DFT results

According to PBEsol, KAlSeS in C2 has a unit-cell volume of 444.8 Å³ and a number of atoms in the cell of 16. According to r2SCAN, InTaSe2 in P-6m2 has a unit-cell volume (Z = 1) of 95.48 Å³.